Calculated properties

Q: What does r2SCAN give for CaZn(SCN)4 (P-1)?
A: The volume of the conventional unit cell (Z = 1) is 284.5 Å³.

Q: What does SevenNet-0 (machine-learned potential) give for TaSbSe5 (Cmcm)?
A: The unit cell volume (Z = 4) is 1395 Å³.

Q: What does MS-PBEl give for Hf2TiNbN (P4/mmm)?
A: The unit cell volume (5 atoms) is 82.09 Å³ and the volume per atom is 16.42 Å³.

Q: What does PBEsol give for TiAu4 (C2/m)?
A: The unit cell volume (10 atoms) is 167.4 Å³.

Q: What does r2SCAN give for Cs2AgCl (Cmcm)?
A: The volume of the conventional unit cell is 714.6 Å³ and the number of formula units Z is 4.

Task: estimate the PBEsol result for CsRbPb2Br6 (P4/mmm).
Answer: volume of the conventional unit cell 403.7 Å³, number of atoms in the cell 10 and volume per atom 40.37 Å³

Task: estimate the r2SCAN result for NbW2 (Fmmm).
Answer: cell volume V 197.8 Å³ and number of formula units Z 4

Q: What does r2SCAN give for rock-salt HfC (Fm-3m)?
A: The cell volume V (8 atoms) is 99.52 Å³.

Task: estimate the LDA result for PdTeSe (Pmn21).
Answer: volume of the unit cell (Z = 2) 132.2 Å³ and volume per atom 22.04 Å³

Task: estimate the MACE-MPA-0 (machine-learned potential) result for CoRuNi (P3m1).
Answer: unit cell volume 36.58 Å³ and number of formula units Z 1

Q: What does r2SCAN give for RbPuO3(SeO3) (P1)?
A: The volume of the unit cell is 177.0 Å³ and the number of atoms in the cell is 9.

Task: estimate the r2SCAN+rVV10 result for ZrNi2P2 (P-3m1).
Answer: unit cell volume (5 atoms) 71.00 Å³